Calculated properties

Compound & Space group & Theory & Result \\
\hline
Ti2BTe & R-3m & DFT (r2SCAN) & unit cell volume (hexagonal axes) 195.7 Å³; number of atoms in the cell 12; volume per atom 16.31 Å³ \\
Cs5CuO2Te & P4/mmm & PET-OMat-S (machine-learned potential) & cell volume V 352.7 Å³; number of formula units Z 1 \\
ordered CdS0.75Te0.25 & P3m1 & PET-OMAD-S (machine-learned potential) & volume of the conventional unit cell 215.1 Å³; number of atoms in the cell 8; volume per atom 26.89 Å³ \\
rock-salt BaS & Fm-3m & PET-OMat-S (machine-learned potential) & cell volume 269.3 Å³; number of atoms in the cell 8 \\
Mo3Au & Fm-3m & EAM (force field) & unit cell volume 262.7 Å³; number of atoms in the cell 16 \\
Sc5Ta2B13 & Cmcm & DFT (r2SCAN) & unit cell volume 796.0 Å³; number of formula units Z 4 \\
CaCdSi & F-43m & HSE12s & volume of the conventional unit cell (Z = 4) 300.8 Å³ \\
Ba3Ti3O6(BO3)2 & P-62m & DFT (r2SCAN) & cell volume V (Z = 1) 255.8 Å³; volume per atom 12.79 Å³ \\
ZnCd2STe2 & C222 & DFT (r2SCAN) & cell volume (12 atoms) 317.9 Å³; volume per atom 26.49 Å³ \\
LiMg2MnO4 & C2/m & DFT (PBE) & conventional cell volume (Z = 4) 294.7 Å³ \\
ordered GaSb0.25As0.75 & P63mc & GFN1-xTB (tight binding) & unit cell volume 404.2 Å³; number of atoms in the cell 16 \\
Ag2CaPbCl6 & R3 & DFT (PBEsol) & cell volume (hexagonal axes) 774.2 Å³; number of atoms in the cell 30 \\